Calculated properties

KTe2Y in No. 166 was studied in GGA-PBEsol, where its lowest optical phonon frequency at Γ (imaginary shown as negative) equals 93.02 1/cm, its directionally averaged linear coefficient of thermal expansion (CTE) at room temperature equals 17.60 ppm/°C, its thermodynamic Grüneisen parameter γth at room temperature equals 1.350, its Cp (300 K) equals 99.48 J/(mol K) and its entropy at 298.15 K equals 175.48 J/(mol K).
BaSrMo2O8 in I-4 was studied in GGA-PBEsol, where its mean electronic dielectric constant ε∞ equals 3.715, its directionally averaged linear coefficient of thermal expansion (CTE) at room temperature equals 12.97 ppm/°C, its thermodynamic Grüneisen parameter γth at room temperature equals 1.243, its Cp (300 K) equals 235.3 J/(mol K), its entropy at 298.15 K equals 288.6 J/(mol K) and its static refractive index n(0) averaged over directions equals 1.927.